When rhombohedral YAl4N5 (space group #160) is calculated with DFT-r2SCAN, the magnetic moment is 0.00 μB/formula unit.

We ran DFT-PBE on hexagonal Cs3NaS (space group #194) and found that its total moment μ_tot is 0.00 μB per formula unit.

When Sc2Al2Te5 (space group P63/mmc) is calculated with r2SCAN+D4, the M_tot per f.u. is 0.00 μ_B.

We ran mBEEF on tetragonal Sr2FeMoO6 (strontium iron molybdenum oxide) (space group #87) and found that its total magnetic moment per formula unit is 4.0 μB.

We ran DFT-r2SCAN on hexagonal CaHCl (calcium hydride chloride) (space group #187) and found that its magnetic moment per formula unit is 0.00 μB.

We ran optB86b-vdW on NaPbTe (space group P-3m1) and found that its magnetic moment is 0.00 μB per formula unit.

We ran DFT-r2SCAN on triclinic Ti16Sn3VO40 (space group #1) and found that its net magnetic moment is 0.00 μB per formula unit.

When cubic Mg3Pt2In (space group #227) is calculated with DFT-r2SCAN, the M_tot per f.u. is 0.00 μ_B.

When tetragonal CaSn4Se5 (space group #87) is calculated with r2SCAN+rVV10, the total spin moment is 0.00 μB/formula unit.

When TiNbCo6 (space group P63/mmc) is calculated with DFT-PBE (remark: another spin order may be lower), the magnetic moment per formula unit is 4.58 μB.

We ran r2SCAN+rVV10 on monoclinic CsLiMoO4 (caesium lithium molybdate) (space group #8) and found that its total magnetic moment is 0.00 μB per formula unit.

When hexagonal TaFeB (space group #189) is calculated with DFT-PBE, the total moment μ_tot is 0.19 μB per formula unit.

We ran DFT (LDA) on ScMnPb (space group P63/mmc) (remark: another spin order may be lower) and found that its magnetic moment is 2.48 μB/formula unit.

When orthorhombic Er3ZnN (space group #62) is calculated with DFT-r2SCAN (remark: 4f moments left out), the total spin moment is 0.00 μB/formula unit.

When tetragonal KCuMnS2 (space group #119) is calculated with optB86b-vdW+U (remark: other calculations of this phase find no net moment), the total spin moment per formula unit is 5.0 μB.

When hexagonal LiBC (lithium borocarbide) (space group #194) is calculated with DFT-r2SCAN, the total magnetic moment is 0.00 μB per formula unit.